Computed values

formula; symmetry; theory; remark; result
AgGaSe2; P-4m2; MACE-MPA-0 (machine-learned potential); -; "volume of the unit cell (Z = 1) 103.2 Å³; volume per atom 25.80 Å³"
Ga3V3N8; #174; DFT-PBE; -; "unit cell volume 185.4 Å³; number of formula units Z 1"
zinc-blende GaSb; F-43m; PBEsol+D3(BJ); -; "volume of the unit cell 220.8 Å³; number of atoms in the cell 8"
NiFe; #99; MACE-MPA-0 (machine-learned potential); -; cell volume (8 atoms) 91.46 Å³
CsGdSe4; #125; r2SCAN+rVV10; -; "volume of the conventional unit cell 354.5 Å³; number of atoms in the cell 12"
Ni2Cu2Al3; I4mm; DFT-r2SCAN; -; "volume of the unit cell (Z = 2) 168.9 Å³; volume per atom 12.06 Å³"
1T-TiTe2; -; r2SCAN+D3; -; "unit cell volume 81.12 Å³; number of formula units Z 1; volume per atom 27.04 Å³"
LaHg2; #191; DFT-r2SCAN; -; "unit cell volume 79.62 Å³; number of formula units Z 1"
ScNi2Cu4; #139; PET-OMat-S (machine-learned potential); -; "volume of the conventional unit cell 180.2 Å³; number of atoms in the cell 14"
SiGeO4; #65; DFT-PBE; -; "volume of the unit cell 107.2 Å³; number of formula units Z 2; volume per atom 8.930 Å³"
Na3Sr3Zn3Bi2As; Imm2; PET-OMat-S (machine-learned potential); -; volume of the unit cell (Z = 2) 690.4 Å³
Ga2SnGeS6; #43; HSE06+D3; "D3 may have made this false; it relaxed far from the starting structure"; "cell volume 3693 Å³; number of atoms in the cell 160"
Mn8Ge; #139; DFT-r2SCAN; -; cell volume (Z = 2) 257.6 Å³
KCrTe; P4/nmm; DFT-r2SCAN; -; "unit cell volume 177.2 Å³; number of formula units Z 2"
antiperovskite Sr3SnO; -; r2SCAN+D3(BJ); -; unit cell volume (5 atoms) 134.8 Å³
Ti3Zn2Sn; #65; DFT-r2SCAN; -; "conventional cell volume 201.1 Å³; number of formula units Z 2"
Y2MgSe4; Fd-3m; r2SCAN+rVV10; -; unit cell volume (56 atoms) 1556 Å³
Zn2In3AlO8; #166; DFT-r2SCAN; -; "conventional cell volume (hexagonal axes) 501.8 Å³; number of formula units Z 3"
Ba2CdF6; P-3m1; DFT-PBEsol; -; unit cell volume (Z = 1) 140.5 Å³
MgNi5; Cmmm; EAM (force field); -; unit cell volume (Z = 2) 158.6 Å³
Pb3ZnTe4; #12; DFT-PBEsol; -; conventional cell volume (16 atoms) 486.8 Å³
Cr3BC; Pnma; DFT-r2SCAN; -; volume of the conventional unit cell (Z = 4) 188.0 Å³
CaRh2Ge2; I4/mmm; DFT-PBEsol; -; "unit cell volume 175.4 Å³; number of formula units Z 2"
MgZr2N; R-3m; DFT-r2SCAN; -; "conventional cell volume (hexagonal axes) 216.5 Å³; number of atoms in the cell 12; volume per atom 18.04 Å³"
TlBiS2; R-3m; rev-vdW-DF2; -; "volume of the conventional unit cell (hexagonal axes) 332.3 Å³; number of formula units Z 3"
La2PdCu; Amm2; DFT (LDA); -; "cell volume V 188.3 Å³; number of atoms in the cell 8"
ordered PbSi1.5Ge0.5; #187; DFT-PBE; -; "cell volume 331.6 Å³; number of atoms in the cell 12"
MgLaIr2Ge2; P-3m1; PET-MAD-S 1.6 (machine-learned potential); -; "volume of the unit cell 112.7 Å³; number of formula units Z 1"
RhPd; #141; DFT-PBEsol; -; unit cell volume (8 atoms) 111.9 Å³
L12 Pt3Ag; Pm-3m; SevenNet-l3i5 (machine-learned potential); -; "unit-cell volume 64.39 Å³; number of atoms in the cell 4"
Sr2PtIn3; #8; DFT-r2SCAN; -; "cell volume V 329.0 Å³; number of formula units Z 2"
CsCl-type CsBr; #221; DFT (LDA); -; "cell volume 72.10 Å³; number of formula units Z 1"